{"formula": "Ag9GaS6", "sg": "P1", "case": "holes", "xc": "r²SCAN with spin–orbit coupling", "remark": "The undoped crystal's own electrons and holes change the coefficient by 10 μV/K or more up to 10¹⁹ per cm³ at 600 K and up to 10²⁰ at 900 K, and the second set's often at heavier doping and lower temperature too. Those values, of which some even have their sign reversed, hang on the gap, and on giving electrons and holes the same relaxation time. r2SCAN usually makes a gap too narrow. HSE06 gives these bands a gap of 0.89 eV", "Seebeck coefficient at 300 K (doping 1e+18 per cm³) [μV/K]": 571, "Seebeck coefficient at 300 K (doping 1e+19 per cm³) [μV/K]": 375, "Seebeck coefficient at 300 K (doping 1e+20 per cm³) [μV/K]": 193, "Seebeck coefficient at 300 K (doping 1e+21 per cm³) [μV/K]": 78}
{"formula": "Mg₃Ni₂₀B₆", "sg": "Fm3̄m", "xc": "r2SCAN meta-GGA", "colour CIELAB (L*)": 80, "colour CIELAB (a*)": 0.00, "colour CIELAB (b*)": 11, "colour CIELAB (C*)": 11}
{"formula": "HfCrAlC", "sg": "P6̄m2", "case": "neutral aluminum interstitial, 32 atoms/cell", "xc": "mBEEF", "remark": "doubtful", "net spin moment of the cell [μB]": 15.69}
{"formula": "AgPtPuO₆", "sg": "P3̄1c", "xc": "r2SCAN meta-GGA", "mean Bader charge (Ag) [e]": 0.94, "mean Bader charge (Pt) [e]": 1.63, "mean Bader charge (Pu) [e]": 2.66, "mean Bader charge (O) [e]": -0.87}